{"compound": "Ca3 Si4 Sr5", "space_group": "No. 6", "method": "HSE06 + spin-orbit coupling", "undoped Seebeck coefficient (best conducting, 600 K) [μV/K]": -549, "undoped Seebeck coefficient (best conducting, 900 K) [μV/K]": -388, "undoped Seebeck coefficient (second, 600 K) [μV/K]": 220, "undoped Seebeck coefficient (third, 600 K) [μV/K]": -659, "undoped Seebeck coefficient (third, 900 K) [μV/K]": -484}
{"compound": "Au1 Ni1 Se2", "space_group": "No. 194", "method": "r2SCAN", "unscreened plasma energy of free electrons [eV]": 2.81, "least unscreened plasma energy over polarisations [eV]": 1.08, "lowest plasmon [eV]": 18.39, "sunlight absorbed by an opaque piece [%]": 57, "daylight through a 10 nm film [%]": 35, "width of hyperbolic range [eV]": 0.36}
{"compound": "Ag3 Pt5 Rh1", "space_group": "No. 42", "method": "PET-OMAD-S (machine-learned potential)", "bulk modulus [GPa]": 203}
{"compound": "Ge2 La6 Mg1 S14", "space_group": "No. 143", "system": "p-type carriers", "method": "r²SCAN + spin-orbit coupling", "Seebeck coefficient at 300 K (doping 1e+18 per cm³) [μV/K]": 481, "Seebeck coefficient at 300 K (doping 1e+19 per cm³) [μV/K]": 287, "Seebeck coefficient at 300 K (doping 1e+20 per cm³) [μV/K]": 127, "Seebeck coefficient at 300 K (doping 1e+21 per cm³) [μV/K]": 41}
{"compound": "Nb2 Ta3 Ti2", "space_group": "No. 12", "method": "r2SCAN", "colour CIELAB (L*)": 74, "colour CIELAB (a*)": 7, "colour CIELAB (b*)": -2, "colour CIELAB (C*)": 7}
{"compound": "Ba1 Cu1 S3", "space_group": "No. 4", "system": "T = 300 K", "method": "r²SCAN+rVV10", "remark": "metallic, and in good metals electrons carry most of the heat; the lattice part leaves out scattering by electrons, so may be too high", "lattice thermal conductivity (a) [W/(m K)]": 2.1, "lattice thermal conductivity (b) [W/(m K)]": 1.8, "lattice thermal conductivity (c) [W/(m K)]": 1.4}
{"compound": "Au2 Ca6 Ir1", "space_group": "No. 14", "method": "r2SCAN", "states at the Fermi level [per eV per atom]": 0.47}
{"compound": "Ga1 N8 Sc1 Y6", "space_group": "No. 166", "system": "C_N (site 2 of 4), site fraction 1/24", "method": "PBEsol", "remark": "doubtful: the moment doesn't fit the electron count, so bands are partly filled on this k-mesh", "theoretical gap between filled and empty levels [eV]": 0.000}
{"compound": "Ga1 K1 Te2", "space_group": "No. 140", "method": "optB88-vdW", "remark": "doubtful: it includes the strain energy of another functional's geometry", "formation energy [eV/atom]": -0.7}
{"compound": "Y3IrPtAgIn3", "space_group": "P-6", "method": "r2SCAN", "plasma frequency [eV]": 3.72, "rms Fermi velocity [×10⁵ m/s]": 4.27, "resistivity times mean free path [×10⁻¹⁶ Ω m²]": 18.1, "lowest plasma frequency [eV]": 2.80, "highest plasma frequency [eV]": 5.09, "resistivity times mean free path along best axis [×10⁻¹⁶ Ω m²]": 10.9}
{"compound": "Hg1 O6 Te1 Zn2", "space_group": "No. 15", "method": "r2SCAN", "energy above hull [meV/atom]": 76, "cohesive energy [eV/atom]": 3.41, "density [g/cm³]": 6.51, "formation energy with spin-orbit coupling [eV/atom]": -1.133}
{"compound": "La4O4Te3", "space_group": "Amm2", "method": "r²SCAN shifted to the HSE06 gap", "onset of direct absorption at 10 per μm [eV]": 1.61, "efficiency of an ideal solar cell 0.5 μm thick by direct absorption [%]": 29.6}